Computed values

crystal; space group; theory; result
alpha-Sr2VO4; I4/mmm; DFT-PBEsol; "D(E) averaged from about 0.2 eV below to about 0.2 eV above EF 0.331 states/eV per atom; spin polarisation in the vicinity of the Fermi level 83.20 %; largest atomic spin magnetic moment 0.605 μB"
B2 Mo1 Nb1; Amm2; DFT-PBEsol; "D(E) averaged from about 0.2 eV below to about 0.2 eV above EF 0.386 states/eV per atom; average band velocity magnitude at EF 5.538 10⁵ m/s; GH 204.8 GPa; Hill-averaged Young's modulus 501.3 GPa; polycrystalline Poisson's ratio ν (Hill average) 0.224; longitudinal sound velocity vl (polycrystalline) 8.380 km/s"